Calculated properties

- Dy2O3 [P-3m1], electrons: r2SCAN + spin-orbit coupling Seebeck coefficient at 600 K (doping 1e+18 per cm³) -619 μV/K, Seebeck coefficient at 600 K (doping 1e+19 per cm³) -421 μV/K, Seebeck coefficient at 600 K (doping 1e+20 per cm³) -231 μV/K, Seebeck coefficient at 600 K (doping 1e+21 per cm³) -103 μV/K
- Pd12Pt3Ag [P4/mmm, no. 123]: r2SCAN plasma frequency 4.95 eV, rms Fermi velocity 3.27 ×10⁵ m/s, resistivity times mean free path 8.75 ×10⁻¹⁶ Ω m², lowest plasma frequency 4.39 eV, highest plasma frequency 5.21 eV, resistivity times mean free path along best axis 7.82 ×10⁻¹⁶ Ω m²
- WCoB [Pnma]: r2SCAN + spin-orbit coupling (remark: The undoped crystal's own electrons and holes change the coefficient by 10 μV/K or more up to 10²¹ per cm³ at 300 K, up to 10²¹ at 600 K and up to 10²¹ at 900 K, and the second set's often at heavier doping and lower temperature too. Those values, of which some even have their sign reversed, hang on the overlap, and on giving electrons and holes the same relaxation time. r2SCAN can close a real gap. HSE06 gives these bands no gap) undoped Seebeck coefficient with scattering by density of states (300 K) -2 μV/K, undoped Seebeck coefficient with scattering by density of states (600 K) -8 μV/K, undoped Seebeck coefficient with scattering by density of states (900 K) -11 μV/K
- Bi2CuIrO6 [P-1]: r2SCAN+U mean Bader charge (Bi) 1.97 e, mean Bader charge (Cu) 1.10 e, mean Bader charge (Ir) 1.72 e, mean Bader charge (O) -1.13 e
- Pd8AlSi2 [C2/m]: r2SCAN computed band gap 0.00 eV
- Au(111) (Fm-3m) on top of V2AlC(0001) (P6_3/mmc): r2SCAN+rVV10 work of separation 4.44 J/m², shortest distance across 2.75 Å, contact potential 0.39 eV
- SrCrO4 [I4_1/amd, no. 141]: LDA (remark: doubtful: it includes the strain energy of another functional's geometry) formation energy -2.86 eV/atom; vs measured: SrCrO4 (monoclinic, P21/c): formation enthalpy = -1435 kJ/mol
- B in place of Si at the interface of TiSi(111) on Si(001), 0.56×10¹⁴ per cm²: r2SCAN (remark: the reference site may not be converged; an idealized interface; this method failed its lab check) segregation energy (from the interior of Si) -0.94 eV, segregation energy (from the interior of TiSi) -0.64 eV
- La2O2S [P6_3/mmc, no. 194], T/K = 300: r2SCAN frequency below which heat is carried (50%) 60 cm-1, frequency below which heat is carried (90%) 135 cm-1
- Gd3Lu5O12 [P1, no. 1]: r2SCAN mean electron effective mass 0.54 m_e
- C18H14N2O6 [P-1, no. 2]: r2SCAN+rVV10 electrons per atom (filled shells, C 2p) 2.7, band centre from the valence band top (filled shells, C 2p) -5.57 eV, electrons per atom (filled shells, H 1s) 0.7, band centre from the valence band top (filled shells, H 1s) -6.02 eV, electrons per atom (filled shells, O 2p) 4.3, band centre from the valence band top (filled shells, O 2p) -4.59 eV
- Ca3AuSb [P21/m]: r2SCAN+rVV10 net spin moment (with spin-orbit coupling) 0.33 μB per formula unit